DFT results

| Crystal | Space group | expt. | Method | Result |
|---|---|---|---|---|
| BaSrZrO$_{4}$ | C2/m, no. 12 | - | r2SCAN | volumetric mass density 5.56 g/cc; energy above the convex hull of competing phases 43 meV per atom; cohesive energy E$_{c}$ 6.36 eV atom⁻¹ |
| marcasite-type ruthenium diphosphide | - | density 6.256 g/cm³ (loellingite, 298 K) | r²SCAN+rVV10 | volumetric mass density 6.23 g/cc; energy above the convex hull of competing phases -78 meV per atom; cohesive energy E$_{c}$ 5.30 eV atom⁻¹ |
| CsPt$_{2}$O$_{6}$ | Fd-3m, no. 227 | - | r2SCAN | volumetric mass density 7.84 g/cc; energy above the convex hull of competing phases 58 meV per atom; cohesive energy E$_{c}$ 3.92 eV atom⁻¹; N(E$_{F}$) 0.30 per eV per atom |
| beta-YF3-type lutetium(III) fluoride | - | density 8.3 g/cm³ | r2SCAN | volumetric mass density 8.31 g/cc; cohesive energy E$_{c}$ 6.13 eV atom⁻¹ |
| Cs$_{2}$RbCuS$_{2}$ | C2/c, no. 15 | - | r²SCAN+rVV10 | volumetric mass density 3.64 g/cc; energy above the convex hull of competing phases 0 meV per atom; cohesive energy E$_{c}$ 3.20 eV atom⁻¹ |
| Sr$_{2}$BN$_{2}$Br | R-3m, no. 166 | Sr2BN2Br (trigonal): density 3.77 g/cm³ (X-ray density) | r2SCAN | volumetric mass density 3.74 g/cc; energy above the convex hull of competing phases -43 meV per atom; cohesive energy E$_{c}$ 5.06 eV atom⁻¹ |
| CuGaSnSe$_{4}$ | I-4, no. 82 | CuGaSnSe4 (tetragonal): density 5.49 g/cm³ (experimental) | r²SCAN+rVV10 | volumetric mass density 5.49 g/cc; energy above the convex hull of competing phases 12 meV per atom; cohesive energy E$_{c}$ 3.56 eV atom⁻¹ |
| CoThI$_{6}$ | P-31c, no. 163 | - | r²SCAN+U | volumetric mass density 5.07 g/cc; energy above the convex hull of competing phases 17 meV per atom |
| rhodium ditelluride | Pa-3, no. 205 | density 8.84 g/cm³ (pyrite, polycrystal) | r²SCAN+rVV10 | volumetric mass density 8.78 g/cc; energy above the convex hull of competing phases 24 meV per atom; cohesive energy E$_{c}$ 4.07 eV atom⁻¹; N(E$_{F}$) 0.65 per eV per atom |
| 2H-niobium(IV) sulfide | - | density 4.41 g/cm³ (hexagonal) | r²SCAN+rVV10 | volumetric mass density 4.45 g/cc; energy above the convex hull of competing phases -12 meV per atom |
| MgZn$_{4}$Te$_{5}$ | I-4, no. 82 | - | r²SCAN+rVV10 | volumetric mass density 5.27 g/cc; energy above the convex hull of competing phases 10 meV per atom; cohesive energy E$_{c}$ 2.73 eV atom⁻¹ |
| Ag$_{4}$Al$_{2}$Si$_{3}$O$_{10}$ | Pmm2, no. 25 | - | r2SCAN | volumetric mass density 3.69 g/cc; energy above the convex hull of competing phases 145 meV per atom; cohesive energy E$_{c}$ 5.42 eV atom⁻¹ |
| Ni$_{2}$MnO$_{4}$ | C2/c, no. 15 | - | r²SCAN+U | volumetric mass density 5.50 g/cc; energy above the convex hull of competing phases 179 meV per atom |
| In$_{2}$SnS$_{4}$ | Fd-3m, no. 227 | In11Sn5.5S22 (alloy): density 4.98 g/cm³ (single crystal, experimental density) | r2SCAN | volumetric mass density 4.40 g/cc; energy above the convex hull of competing phases 106 meV per atom; cohesive energy E$_{c}$ 3.42 eV atom⁻¹ |
| Tl3AsS3 | R3m | density 7.04 g/cm³ (ellisite, X-ray density, X-ray diffraction) | r²SCAN+rVV10 | volumetric mass density 7.05 g/cc; energy above the convex hull of competing phases -26 meV per atom; cohesive energy E$_{c}$ 3.16 eV atom⁻¹ |
| BiOF | Pnma | BiOF (zavaritskite, P4/nmm): density 9.21 g/cm³ (calculated from X-ray cell) | r²SCAN+rVV10 | volumetric mass density 9.49 g/cc; energy above the convex hull of competing phases 14 meV per atom; cohesive energy E$_{c}$ 4.09 eV atom⁻¹ |
| RbGaH$_{2}$ | Cmcm, no. 63 | - | r2SCAN | volumetric mass density 3.27 g/cc; energy above the convex hull of competing phases 7 meV per atom; cohesive energy E$_{c}$ 2.36 eV atom⁻¹ |
| Ba$_{2}$AsCl | P6$_{3}$/mmc, no. 194 | - | r²SCAN+rVV10 | volumetric mass density 4.44 g/cc; cohesive energy E$_{c}$ 4.14 eV atom⁻¹ |
| NaFe4As2 | P42/mnm | - | r2SCAN | volumetric mass density 6.09 g/cc; energy above the convex hull of competing phases 95 meV per atom; cohesive energy E$_{c}$ 3.76 eV atom⁻¹; N(E$_{F}$) 0.10 per eV per atom |
| V$_{2}$Tc$_{3}$Mn | P-3m1, no. 164 | - | r2SCAN | volumetric mass density 9.14 g/cc; energy above the convex hull of competing phases 21 meV per atom; cohesive energy E$_{c}$ 5.51 eV atom⁻¹; N(E$_{F}$) 0.66 per eV per atom |
| Ca4ZnInS4 | I4/mmm | - | r²SCAN+rVV10 | volumetric mass density 3.18 g/cc; energy above the convex hull of competing phases 222 meV per atom; cohesive energy E$_{c}$ 4.32 eV atom⁻¹; N(E$_{F}$) 0.21 per eV per atom |
| NaScCoH$_{5}$ | P4/nmm, no. 129 | - | r2SCAN | volumetric mass density 2.93 g/cc; cohesive energy E$_{c}$ 3.13 eV atom⁻¹ |
| RbO$_{3}$F | R3m, no. 160 | - | PBEsol | volumetric mass density 2.621 g/cc; mean distance to the closest neighbouring atom 1.870 Å; unit-cell parameter a 5.463 Å; lattice constant c 11.21 Å; mean bond length between the F site and its 3 nearest neighbours 2.325 Å |
| WRh3 | P63/mmc | - | r2SCAN | volumetric mass density 14.56 g/cc; energy above the convex hull of competing phases -47 meV per atom; cohesive energy E$_{c}$ 6.35 eV atom⁻¹; N(E$_{F}$) 0.77 per eV per atom |